First-principles data

We ran r²SCAN+rVV10 on Sc3Sb2 (R-3m) and found that its cell volume (hexagonal axes) is 766.0 Å³, its number of formula units Z is 6 and its volume per atom is 25.53 Å³. We ran r²SCAN on ScNi (Pm-3m) and found that its cell volume is 31.14 Å³ and its number of formula units Z is 1. We ran r²SCAN on half-Heusler TiPtSn (F-43m) and found that its cell volume is 237.5 Å³, its number of formula units Z is 4 and its volume per atom is 19.79 Å³. We ran r²SCAN+rVV10 on PdV2Se6 (C2/m) and found that its cell volume (18 atoms) is 365.0 Å³. When Y₂Be₂SiO₇ (P2₁, No. 4) is calculated with r²SCAN, the cell volume is 508.3 Å³ and the number of atoms in the cell is 48. When chalcopyrite cadmium silicon diarsenide (I-42d, No. 122) is calculated with PET-OMat-S+D3(BJ) (machine-learned potential), the cell volume is 381.5 Å³ and the number of formula units Z is 4. When Rh₇Te (P4/nmm, No. 129) is calculated with GGA-PBE, the cell volume (16 atoms) is 269.6 Å³. When PdAuInSb (P3m1, No. 156) is calculated with GGA-PBE, the cell volume (4 atoms) is 88.05 Å³.